Within r2SCAN, LaMgPdGe2 (I-4m2) is found to have an energy above hull of 0.0 meV/atom, a cohesive energy of 4.32 eV/atom, a states at Fermi level of 0.27 per eV per atom, an unenhanced Sommerfeld coefficient of 3.15 mJ/(mol K²) and a density of 6.79 g/cm³.
Within r2SCAN, La5Sc4Ag4 (I4/m) is found to have an energy above hull of 48 meV/atom, a cohesive energy of 3.76 eV/atom, a states at Fermi level of 0.81 per eV per atom, an unenhanced Sommerfeld coefficient of 24.7 mJ/(mol K²) and a density of 5.94 g/cm³.